Simulation summary

Calculations on MoO3 (Pm-3m) with PBE yield a cell volume V (4 atoms) of 55.70 Å³.
With PBE, we obtain for marcasite-type NiSb2 a cell volume V of 129.5 Å³, a number of atoms in the cell of 6 and a volume per atom of 21.59 Å³.
With HISS, we obtain for AgYSSe (R3m) a cell volume V (hexagonal axes) of 274.9 Å³, a number of formula units Z of 3 and a volume per atom of 22.91 Å³.
With r2SCAN, we obtain for CaPd3 (Pm-3m) a cell volume V of 68.28 Å³ and a number of atoms in the cell of 4.
With r2SCAN, we obtain for V4RhPt (F-43m) a cell volume V of 320.6 Å³, a number of atoms in the cell of 24 and a volume per atom of 13.36 Å³.
With rev-vdW-DF2, we obtain for HfSe2 (R-3m) a cell volume V (hexagonal axes, 9 atoms) of 230.1 Å³.
With PBE, we obtain for Be2HgSeTe2 (I-4m2) a cell volume V of 298.9 Å³ and a number of formula units Z of 2.
Calculations on HgZn3S4 (P3m1) with MACE-MPA-0 (machine-learned potential) yield a cell volume V (8 atoms) of 174.2 Å³.